Q: What does HISS give for monoclinic scandium niobium vanadium oxide Sc2NbVO7 [Cm]?
A: The cell volume V (Z = 2) is 295.5 Å³.

Task: estimate the PBEsol result for spinel tritin tetranitride [Fd-3m].
Answer: conventional cell volume 739.2 Å³, number of formula units Z 8 and volume per atom 13.20 Å³

Q: What does r2SCAN+U give for cubic sodium thallium molybdenum fluoride NaTl2MoF6 [Fm-3m]?
A: The cell volume V is 639.6 Å³ and the number of formula units Z is 4.

Q: What does PBEsol give for tetragonal intermetallic LaIrAl3 [I4mm]?
A: The unit cell volume (10 atoms) is 197.7 Å³.

Task: estimate the r2SCAN result for monoclinic Ga4PN2Sb [Pm].
Answer: unit cell volume (Z = 1) 133.7 Å³

Task: estimate the r2SCAN result for trigonal InAl3P2As2 [P3m1].
Answer: volume of the unit cell (8 atoms) 183.7 Å³

Task: estimate the r2SCAN result for monoclinic lanthanum platinum silicide La2PtSi [P21/m].
Answer: conventional cell volume (8 atoms) 208.8 Å³

Task: estimate the SevenNet-l3i5 (machine-learned potential) result for monoclinic cobalt gold nickel silicide CoAuNi2Si4 [Pm].
Answer: volume of the conventional unit cell 106.7 Å³, number of formula units Z 1 and volume per atom 13.34 Å³